DFT results

ScZrTi2P2 (#107); DFT (r2SCAN); elastic shear modulus 89.6 GPa; Young's modulus 221 GPa; Poisson coefficient 0.24; density ρ 4.91 g/cc; K 140 GPa; universal anisotropy index A^U 0.52
Cs2K2TeO5 (#136); DFT (r2SCAN); elastic shear modulus 18.2 GPa; Young's modulus 47.6 GPa; Poisson coefficient 0.30; density ρ 4.52 g/cc; K 39.5 GPa; universal anisotropy index A^U 0.75